When monoclinic Lu2O3 (C2/m) (at 300 K) is calculated with r²SCAN, the median mean free path of heat-carrying phonons is 32 nm, the median phonon group velocity (heat-carrying modes) is 2.7 km s⁻¹ and the τ_median of heat-conducting phonons is 11 ps. When MgP (P42/mnm, No. 136) (temperature: 300 K) is calculated with r²SCAN, the median mean free path of heat-carrying phonons is 74 nm, the median phonon group velocity (heat-carrying modes) is 3.5 km s⁻¹ and the τ_median of heat-conducting phonons is 19 ps. We ran r²SCAN on inverse spinel CuGa2O4 (Imma) (at 600 K) and found that its median mean free path of heat-carrying phonons is 55 nm, its median phonon group velocity (heat-carrying modes) is 3.7 km s⁻¹ and its τ_median of heat-conducting phonons is 13 ps. We ran r²SCAN+rVV10 on Ba3Sr2CaTe6 (C2/m, No. 12) (temperature: 600 K) and found that its median mean free path of heat-carrying phonons is 15 nm, its median phonon group velocity (heat-carrying modes) is 1.6 km s⁻¹ and its τ_median of heat-conducting phonons is 8.3 ps. When SrLu2O4 (Cmcm) (at 600 K) is calculated with r²SCAN, the median mean free path of heat-carrying phonons is 12 nm, the median phonon group velocity (heat-carrying modes) is 2.5 km s⁻¹ and the τ_median of heat-conducting phonons is 4.5 ps. We ran r²SCAN on Al2MoO6 (P42/mnm, No. 136) (temperature: 300 K) and found that its median mean free path of heat-carrying phonons is 31 nm, its median phonon group velocity (heat-carrying modes) is 4.5 km s⁻¹ and its τ_median of heat-conducting phonons is 6.1 ps. We ran r²SCAN on Al6C3N2 (R-3m, No. 166) (temperature: 300 K) and found that its median mean free path of heat-carrying phonons is 47 nm, its median phonon group velocity (heat-carrying modes) is 5.2 km s⁻¹ and its τ_median of heat-conducting phonons is 9.5 ps. When LiNdP4N8 (Pnma, No. 62) (temperature: 600 K) is calculated with r²SCAN, the median mean free path of heat-carrying phonons is 38 nm, the median phonon group velocity (heat-carrying modes) is 3.6 km s⁻¹ and the τ_median of heat-conducting phonons is 9.1 ps.